Sr₄PoS₃ [Pm3̄m, No. 221] was studied in r2SCAN meta-GGA, where its conventional cell volume equals 248.3 Å³, its number of formula units Z equals 1 and its volume per atom equals 31.04 Å³. Sn₂CdPbTeSe₃ [Fmmm, No. 69] was studied in DFT (PBEsol), where its conventional cell volume (64 atoms) equals 1731 Å³. Within MACE-MPA-0+D3(BJ) (machine-learned potential), VBaF₆ [R3̄m, No. 166] is found to have a conventional cell volume (hexagonal axes) of 354.4 Å³ and a number of formula units Z of 3. ordered Ga₀.₅Al₀.₅BP₂ [Pm, No. 6] was studied in DFT (PBEsol), where its conventional cell volume (8 atoms) equals 125.8 Å³. AgCuSn2 [P-3m1] was studied in revPBE, where its conventional cell volume equals 90.12 Å³ and its number of formula units Z equals 1. PuYCs₂O₆ [Fm3̄m, No. 225] was studied in r2SCAN meta-GGA, where its conventional cell volume equals 662.8 Å³ and its number of atoms in the cell equals 40. MoHfZr₄N₆ [C2/m, No. 12] was studied in DFT (PBEsol), where its conventional cell volume equals 314.2 Å³, its number of formula units Z equals 2 and its volume per atom equals 13.09 Å³. Zr₂CsN₃ [I4/mmm, No. 139] was studied in HSE06 hybrid DFT, where its conventional cell volume equals 196.1 Å³, its number of atoms in the cell equals 12 and its volume per atom equals 16.34 Å³. Within HSE06 hybrid DFT, alpha-silicon nitride [P31c, No. 159] is found to have a conventional cell volume of 291.8 Å³ and a number of atoms in the cell of 28. Within HISS, In₇N₂P₄As [R3m, No. 160] is found to have a conventional cell volume (hexagonal axes) of 943.7 Å³ and a number of atoms in the cell of 42. Within r2SCAN+rVV10, BiAlCl6 [P21/c] is found to have a conventional cell volume of 909.1 Å³ and a number of atoms in the cell of 32. YSbO3 [R-3] was studied in r2SCAN+U, where its conventional cell volume (hexagonal axes, 30 atoms) equals 569.7 Å³. Pt₈MoV [P4/m, No. 83] was studied in HSE06 hybrid DFT, where its conventional cell volume (10 atoms) equals 148.1 Å³. rhombohedral bismuth was studied in vdW-DF2, where its conventional cell volume (hexagonal axes) equals 253.0 Å³ and its number of atoms in the cell equals 6. CoIrSi₂ [P2₁, No. 4] was studied in r2SCAN meta-GGA, where its conventional cell volume (Z = 2) equals 95.98 Å³ and its volume per atom equals 12.00 Å³. β-bismuth monoiodide [C2/m, No. 12] was studied in DFT-LDA, where its conventional cell volume (16 atoms) equals 610.4 Å³. Within PET-OMAD-S (machine-learned potential), Ga3AlP3N [Amm2] is found to have a conventional cell volume (Z = 2) of 279.8 Å³. ramsdellite-type titanium dioxide was studied in DFT-LDA, where its conventional cell volume equals 128.1 Å³, its number of formula units Z equals 4 and its volume per atom equals 10.68 Å³. Within PBEsol+D3(BJ), BiCsS₂ [R3m, No. 160] is found to have a conventional cell volume (hexagonal axes) of 341.6 Å³, a number of atoms in the cell of 12 and a volume per atom of 28.47 Å³. Mg3Cd2O5 [I4/mmm] was studied in SevenNet-l3i5 (machine-learned potential), where its conventional cell volume (20 atoms) equals 230.8 Å³ and its volume per atom equals 11.54 Å³. Within r2SCAN+rVV10, Mn₄ZnS₅ [P3m1, No. 156] is found to have a conventional cell volume (20 atoms) of 414.6 Å³. BiIn₂Sb [P4mm, No. 99] was studied in BEEF-vdW, where its conventional cell volume equals 126.3 Å³ and its number of atoms in the cell equals 4. Within vdW-DF-cx, BeSO4 [I-4] is found to have a conventional cell volume (Z = 2) of 139.6 Å³. Within DFT (PBEsol), C15 Rh₂Ca is found to have a conventional cell volume (24 atoms) of 413.8 Å³.